Computed values

Compound  Symmetry  System  Method  Energy of Ni²⁺'s ³T2 band [eV]  Energy of Ni²⁺'s ³T1(F) band [eV]  Energy of Ni²⁺'s ³T1(P) band [eV]
ZnMg<sub>2</sub>O<sub>3</sub>  P-3m1  ion: Ni2+, site: Zn  NEVPT2  1.13  1.90  3.45